Calculated properties

Calculations on HfZrTiNi2Pd2As4 (No. 6) with DFT (r2SCAN) yield a density of states at the Fermi energy of 0.15 per eV per atom.

With DFT (r2SCAN), we obtain for La2AuGa12 (P4/nbm) a density of states at the Fermi energy of 0.27 per eV per atom.

With DFT (r2SCAN), we obtain for HfNiCuSi2 (No. 119) a density of states at the Fermi energy of 0.24 per eV per atom.

Calculations on Sr2Zn3Al (No. 8) with DFT (r2SCAN) yield a density of states at the Fermi energy of 0.46 per eV per atom.

Calculations on Mg2MoIr5B2 (P4/mbm) with DFT (r2SCAN) yield a density of states at the Fermi energy of 0.22 per eV per atom.

With DFT (r2SCAN), we obtain for Zr2Ti4In3N3 (No. 15) a density of states at the Fermi energy of 0.47 per eV per atom.

With DFT (r2SCAN), we obtain for BaIrAl (No. 62) a density of states at the Fermi energy of 0.48 per eV per atom.

Calculations on YCo2Zn5 (No. 71) with DFT (r2SCAN) yield a density of states at the Fermi energy of 0.40 per eV per atom.